Hf2Co3Ni4 [C2/m, #12] by optPBE-vdW => DOS near EF (about ±0.2 eV) 0.896 states/eV per atom, spin polarization ratio near the Fermi energy -18.50 %, largest local magnetic moment (spin contribution) 0.854 Bohr magnetons
InAl2NAs2 [Cm, #8] by MN15-L => DOS near EF (about ±0.2 eV) 0.038 states/eV per atom
V5Al [Cmmm, #65], under 10 GPa by r2SCAN meta-GGA => DOS near EF (about ±0.2 eV) 0.876 states/eV per atom
rubidium phosphide [P63/mmc, #194] by DFT (PBEsol) => DOS near EF (about ±0.2 eV) 0.528 states/eV per atom, arithmetic mean of the Voigt and Reuss shear moduli 4.82 GPa, aggregate Young's modulus Y (VRH) 12.87 GPa, stiffness matrix element C11 19.91 GPa, stiffness matrix element C12 13.68 GPa, stiffness matrix element C13 4.89 GPa
Sc2SbBi [P63/mmc, #194] by DFT-LDA => DOS near EF (about ±0.2 eV) 0.241 states/eV per atom, arithmetic mean of the Voigt and Reuss shear moduli 39.53 GPa, aggregate Young's modulus Y (VRH) 100.5 GPa, stiffness matrix element C11 107.9 GPa, stiffness matrix element C12 48.82 GPa, stiffness matrix element C13 57.98 GPa
palladium monotelluride [Fm-3m, #225], (001) in-plane biaxial strain of +1.5% by WC => DOS near EF (about ±0.2 eV) 0.628 states/eV per atom, average band velocity magnitude at EF 9.318 10⁵ m/s, strain energy per atom 6.598 meV per atom, direction-averaged in-plane stress σip (positive for tension) 3.411 GPa
Co2NiSn4 [R-3m, #166] by r2SCAN+rVV10 => DOS near EF (about ±0.2 eV) 0.575 states/eV per atom
Pb4HgS4Te [I4/m, #87] by mBEEF => DOS near EF (about ±0.2 eV) 0.152 states/eV per atom
TiCo3 [R-3m], (0001) surface, 18.4 Å film by BEEF-vdW (remark: doubtful) => DOS near EF (about ±0.2 eV) 1.195 states/eV per atom, spin polarization ratio near the Fermi energy -70.29 %, largest local magnetic moment (spin contribution) 1.329 Bohr magnetons
TiV2TaC4 [Pmm2, #25] by r2SCAN meta-GGA => DOS near EF (about ±0.2 eV) 0.407 states/eV per atom
Fe2C [I4/mcm] by r2SCAN meta-GGA => DOS near EF (about ±0.2 eV) 0.723 states/eV per atom, spin polarization ratio near the Fermi energy -9.90 %, largest local magnetic moment (spin contribution) 2.375 Bohr magnetons
(010)-oriented Zr4Co surface [Ibam, #72], 6.3-Å-thick slab by DFT-LDA => DOS near EF (about ±0.2 eV) 1.548 states/eV per atom
LiHfCu4 [F-43m, #216] by HSE06 hybrid DFT => DOS near EF (about ±0.2 eV) 0.435 states/eV per atom, arithmetic mean of the Voigt and Reuss shear moduli 50.64 GPa, aggregate Young's modulus Y (VRH) 131.6 GPa, stiffness matrix element C11 159.2 GPa, stiffness matrix element C12 83.89 GPa, stiffness matrix element C44 61.75 GPa
YAu2Zn3 [P6/mmm, #191], in the unit cell of YNi2Zn3 by r2SCAN+rVV10 => DOS near EF (about ±0.2 eV) 0.374 states/eV per atom
Co2Fe [C2/c], +2.4% uniaxial strain along [010], other dimensions held by DFT (PBEsol) => DOS near EF (about ±0.2 eV) 1.070 states/eV per atom, spin polarization ratio near the Fermi energy -55.69 %, largest local magnetic moment (spin contribution) 2.565 Bohr magnetons, strain energy per atom 5.494 meV per atom, σ_uniaxial (tensile > 0) 6.728 GPa
Al2ZrTi [P4mm, #99] by rev-vdW-DF2 => DOS near EF (about ±0.2 eV) 0.857 states/eV per atom, average band velocity magnitude at EF 3.045 10⁵ m/s
ScV2B6 [P6/mmm] by r2SCAN-L => DOS near EF (about ±0.2 eV) 0.322 states/eV per atom
Ru2AlCu [R-3m, #166], in the unit cell of Ru2NiCu by HSE06 hybrid DFT (remark: doubtful) => DOS near EF (about ±0.2 eV) 0.493 states/eV per atom
Y2LuGaO [P4/mmm, #123], under 15 GPa by HSE06 hybrid DFT => DOS near EF (about ±0.2 eV) 0.413 states/eV per atom
Sc4S [R-3m, #166] by HSEsol => DOS near EF (about ±0.2 eV) 0.926 states/eV per atom
TiNbV2N4 [P4/mmm, #123], (110) in-plane biaxial strain of +2% by r2SCAN meta-GGA => DOS near EF (about ±0.2 eV) 0.713 states/eV per atom, strain energy per atom 14.46 meV per atom, direction-averaged in-plane stress σip (positive for tension) 12.40 GPa
NiInGaTe4 [I-4, #82] by DFT (PBEsol) => DOS near EF (about ±0.2 eV) 0.807 states/eV per atom
BaCa2Ag [P4/mmm, #123] by DFT (PBEsol) => DOS near EF (about ±0.2 eV) 1.095 states/eV per atom, average band velocity magnitude at EF 2.824 10⁵ m/s, arithmetic mean of the Voigt and Reuss shear moduli 11.03 GPa, aggregate Young's modulus Y (VRH) 27.86 GPa, stiffness matrix element C11 43.60 GPa, stiffness matrix element C12 5.79 GPa
TiCrNiAl [F-43m, #216] by PBEsol+SOC => DOS near EF (about ±0.2 eV) 1.829 states/eV per atom, largest local magnetic moment (spin contribution) 1.622 Bohr magnetons, maximum on-site orbital magnetic moment (absolute value) 0.018 Bohr magnetons
NbAu [Cmme] by SG4 => DOS near EF (about ±0.2 eV) 0.617 states/eV per atom, average band velocity magnitude at EF 5.250 10⁵ m/s
LaAgIn5 [P4/mmm, #123], (001) in-plane biaxial strain of -2.25% by r2SCAN meta-GGA (remark: doubtful) => DOS near EF (about ±0.2 eV) 0.399 states/eV per atom
RuCoCuAl [P4mm, #99], under +1.5% shear between [001] and [110] by r2SCAN meta-GGA => DOS near EF (about ±0.2 eV) 0.728 states/eV per atom, average band velocity magnitude at EF 3.247 10⁵ m/s, spin polarization ratio near the Fermi energy -63.55 %, largest local magnetic moment (spin contribution) 1.404 Bohr magnetons, strain energy per atom 1.253 meV per atom, shearing stress 2.193 GPa
Zr2TiSe3Te3 [P3m1], at 4.5 GPa by HSE03 => DOS near EF (about ±0.2 eV) 0.216 states/eV per atom
(010)-oriented Ti6O surface [Cmmm, #65], 8.1-Å-thick slab by DFT (PBEsol) => DOS near EF (about ±0.2 eV) 1.443 states/eV per atom
Pt2Pd [I4/mmm, #139] by SCAN+rVV10 => DOS near EF (about ±0.2 eV) 1.699 states/eV per atom, average band velocity magnitude at EF 3.698 10⁵ m/s
L12 FePd3, under 2.5 GPa by r2SCAN+rVV10 => DOS near EF (about ±0.2 eV) 0.601 states/eV per atom, average band velocity magnitude at EF 3.951 10⁵ m/s, spin polarization ratio near the Fermi energy -47.14 %, largest local magnetic moment (spin contribution) 3.488 Bohr magnetons; vs measured: FePd3 (AuCu3 type, Pm-3m) at ambient pressure: ordered moment = 2.73 μB (for Fe, literature value, atomic order possibly incomplete)
Li2GeSTe2 [P3m1, #156] by MGGAC => DOS near EF (about ±0.2 eV) 0.454 states/eV per atom